Computed values

1. Cu2SO4 [Fddd]: r2SCAN+D4 cell volume V (56 atoms) 686.0 Å³
2. Ba$_{2}$GaSe [Cmcm, No. 63]: PET-OMAD-S (machine-learned potential) unit cell volume 569.8 Å³, number of atoms in the cell 16, volume per atom 35.61 Å³
3. NbVNi [Imma]: DFT-r2SCAN cell volume V 166.8 Å³, number of atoms in the cell 12
4. Ba4AlBi4 [P4_2/nmc]: r2SCAN+rVV10 unit cell volume (Z = 2) 744.8 Å³
5. MgZn$_{2}$S$_{2}$Se [P3m1, No. 156]: vdW-DF-C09 unit cell volume (Z = 1) 131.9 Å³
6. TiVW [P$\bar{1}$, No. 2]: DFT-r2SCAN volume of the conventional unit cell (Z = 2) 91.98 Å³, volume per atom 15.33 Å³
7. Nb$_{5}$Cu [Cmmm, No. 65]: DFT-PBEsol unit cell volume (Z = 2) 199.0 Å³
8. Ca$_{3}$Ni$_{7}$Be$_{2}$ [R$\bar{3}$m, No. 166]: DFT-r2SCAN unit cell volume (hexagonal axes, Z = 3) 491.8 Å³